Computed values

triclinic C6H2B2Cl2O4 (space group P-1) / r2SCAN+D3(BJ) / volume of the conventional unit cell (16 atoms): 204.7 Å³